{"compound": "cubic Al₄Ba₃Cu₄", "space_group": "I4̄3m", "method": "r2SCAN", "reflectance (450 nm) [%]": 49, "reflectance (550 nm) [%]": 51, "reflectance (633 nm) [%]": 57, "reflectance (650 nm) [%]": 56}
{"compound": "Mg6Ti9N16", "space_group": "P2", "system": "(24-1) surface", "method": "r2SCAN", "surface energy [J/m2]": 1.1}
{"compound": "cubic Al₂O₇Si₂", "space_group": "Fd3̄m", "system": "at the lattice parameters of Sc₂Si₂O₇", "method": "PBEsol", "calculated band gap [eV]": 2.8}
{"compound": "Na2SrPuBr8", "space_group": "P2/m", "method": "r²SCAN+rVV10", "volume [Å³/atom]": 33}
{"compound": "Sc4Pt5Ag", "space_group": "P4/mmm", "method": "r2SCAN", "interband ε2 (0.5 eV)": 37, "interband ε2 (0.75 eV)": 32, "interband ε2 (1 eV)": 27, "interband ε2 (1.25 eV)": 18, "interband ε2 (1.5 eV)": 13, "interband ε2 (2 eV)": 11}
{"compound": "triclinic Bi₃O₇V", "space_group": "P1̄", "method": "r2SCAN", "shear modulus [GPa]": 27, "Young's modulus [GPa]": 64}
{"compound": "CsLa2Y2Te5", "space_group": "R-3m", "method": "r²SCAN+rVV10", "bulk modulus [GPa]": 46}
{"compound": "monoclinic CaCoO₆Te", "space_group": "C2", "method": "r²SCAN+U", "mean on site force constant (Ca) [N/m]": 105, "mean on site force constant (Co) [N/m]": 550, "mean on site force constant (Te) [N/m]": 719, "mean on site force constant (O) [N/m]": 246}
{"compound": "AlAsO4", "space_group": "P3121", "system": "Cl on O's site, site 6c at 0.12 0.71 0.79, in the growth that favours it most", "method": "r²SCAN with HSE06 band edges", "formation energy with Fermi level at valence band top (charge +1) [eV]": -1.41, "formation energy with Fermi level at valence band top (charge 0) [eV]": 2.96, "formation energy with Fermi level at valence band top (charge -1) [eV]": 6.99}
{"compound": "bixbyite indium sesquioxide", "space_group": "Ia3̄", "system": "W_In (site 1 of 2), 1 out of 16", "method": "r2SCAN", "lattice constant a [Å]": 10.17, "change in volume per atom [%]": 0.322}
{"compound": "orthorhombic ordered Ta₂W₀.₅Mo₀.₅Ru", "space_group": "Amm2", "method": "PBEsol+DMFT", "largest lasting moment of a d shell in the paramagnet [μB]": 0.059, "largest instantaneous moment of a d shell [μB]": 1.684, "mass enhancement of the quasiparticles": 1.055}
{"compound": "YMnTe3", "space_group": "P21/m", "method": "r²SCAN+rVV10", "highest phonon frequency [cm-1]": 205, "mean phonon frequency [cm-1]": 109, "Debye temperature of the mean phonon frequency [K]": 209, "widest phonon gap [cm-1]": 26, "zero point energy [meV/atom]": 20.3, "isochoric specific heat at 298 K [J/(g K)]": 0.231}
{"compound": "rhombohedral ScAlO₃ (scandium orthoaluminate)", "space_group": "R3̄", "system": "negative charge carriers (e⁻)", "method": "HSE06 with spin–orbit coupling", "Seebeck coefficient at 900 K (doping 1e+18 per cm³) [μV/K]": -866, "Seebeck coefficient at 900 K (doping 1e+19 per cm³) [μV/K]": -668, "Seebeck coefficient at 900 K (doping 1e+20 per cm³) [μV/K]": -469, "Seebeck coefficient at 900 K (doping 1e+21 per cm³) [μV/K]": -272}
{"compound": "monoclinic C₁₈H₈F₂S₂", "space_group": "P2₁/c", "method": "HSE06", "calculated least direct gap [eV]": 3.16, "calculated band gap with spin-orbit coupling [eV]": 3.16}
{"compound": "monoclinic As₂AuCs₄Cu", "space_group": "C2/m", "method": "r²SCAN+D3(BJ)-ATM", "remark": "doubtful", "static dielectric constant": 12}
{"compound": "cubic SiC₂N₄(111)/rhombohedral Sr₃V₂O₈(0001) interface", "method": "r²SCAN+rVV10", "work of separation [J/m²]": 1.30, "shortest distance across [Å]": 1.79, "interface dipole [eV]": 3.20}
{"compound": "non-crystalline antimony-selenium-sulfur (5 at.% Sb, 61 at.% Se and 34 at.% S)", "method": "r²SCAN+rVV10", "remark": "a learned potential made the glass", "density [g/cm³]": 3.64}
{"compound": "Sn0.952Cr0.048Se2", "space_group": "P-3m1", "system": "random alloy", "method": "r²SCAN+rVV10", "formation energy [eV/atom]": -0.4}
{"compound": "tetragonal ordered Hf₁.₅Zr₀.₅CN", "space_group": "P4/mmm", "method": "WC+SOC", "density of states within about 0.2 eV of the Fermi level [states/eV per atom]": 0.223}
{"compound": "orthorhombic ordered Cs₀.₂₅Rb₀.₇₅Sr₀.₅Ca₀.₅As", "space_group": "Fmm2", "method": "rev-vdW-DF2", "mean electron effective mass [m_e]": 0.21}
{"compound": "Ta6FeRu", "space_group": "I4/mmm", "method": "r²SCAN with spin–orbit coupling", "orbital moments (spins along c, Fe) [μB]": 0.063, "orbital moments (spins along a, Fe) [μB]": 0.072}
{"compound": "double perovskite Ca₂InO₆Os", "method": "r2SCAN", "volume [Å³/atom]": 12}
{"compound": "orthorhombic InIr₅Ta₄", "space_group": "Pmmm", "method": "r2SCAN", "states at Fermi level with spin-orbit coupling [per eV per atom]": 0.71}
{"compound": "ThCr2Si2-type BaP₂Zn₂", "method": "r2SCAN", "percent change of axes for 1 percent of volume (a)": 0.31, "percent change of axes for 1 percent of volume (c)": 0.38}